formula  symmetry  functional  remark  net magnetization [μB/atom]
Li2MgSi  Fm-3m, #225  GGA-PBE  -  0.00
Pd5SbP  P4/mmm, #123  r²SCAN  -  0.00
LiZn2AlSe4  I-4  r²SCAN  -  0.00
BeB2O4  R-3, #148  r²SCAN  -  0.00
YBiI6  R3  r²SCAN  -  0.00
CsGe3NbO9  R32, #155  r²SCAN  -  0.00
Pt2Sc2O7  Fd-3m, #227  r²SCAN  -  0.00
ThP7  P212121, #19  r²SCAN  -  0.00
CaFeGe  P4/nmm, #129  r2SCAN+rVV10  -  0.00
ordered CuI0.5Br0.5  I-42d, #122  r2SCAN+rVV10  -  0.00
ScNiAs  Pnma, #62  r²SCAN  -  0.00
Rb5Na7Lu4F24  P21  r²SCAN  -  0.00
LuBO3  C2/m  r²SCAN  -  0.00
Rh2Pt3Ga  P63/mcm, #193  GGA-PBEsol  -  0.00
HgNiBr4  R-3m, #166  r2SCAN+rVV10  the magnetic order is undecided  0.33
orthorhombic Y2TiO5  Pnma, #62  r2SCANh  -  0.00